Computed values

PBEsol predicts that rhombohedral ZnIrCl6 in No. 148 has a cell volume per atom of 20.3 Å3/atom.
r²SCAN predicts that Rb2MgZnF6 in P4/mmm has an electron effective mass of 0.54 m_0.
r²SCAN+D3(BJ) gives triclinic CuS2C2O6H6 in No. 2 a cell volume per atom of 11.1 Å3/atom.
r²SCAN gives hexagonal Ni2Co3S8 in No. 186 (remark: metallic, and in good metals electrons carry most of the heat) a Pugh ratio (K/G) of 2.21, a longitudinal acoustic velocity of 6.05 km s⁻¹, a shear sound velocity of 3.21 km s⁻¹, an average sound velocity of 3.59 km s⁻¹, a θD of 434 K and a minimum phonon thermal conductivity of 1.1 W/m-K.
HSE06 gives monoclinic Na3CeSb2S6 in No. 12 a computed minimum direct band gap of 2.56 eV.
r²SCAN gives the (100) surface of Ag3Cu in P4/nmm (8.5 Å film) (remark: doubtful) a DOS within ~0.2 eV of EF of 0.347 states/eV per atom.
modified Tersoff (force field) gives cubic Si (silicon) in No. 206 a lowest ω_opt(Γ) (< 0 if imaginary) of 112.8 1/cm.
r²SCAN gives orthorhombic YZr3Ir2 in No. 26 a plasma frequency of 2.61 eV, a root-mean-square Fermi velocity of 2.56 ×10⁵ m/s, a product of electrical resistivity ρ and carrier mean free path λ of 20.4 ×10⁻¹⁶ Ω m², a minimum plasma frequency of 2.35 eV, a plasma frequency along the direction where it is highest of 3.01 eV and a figure of merit ρλ along the optimal transport axis of 14.8 ×10⁻¹⁶ Ω m².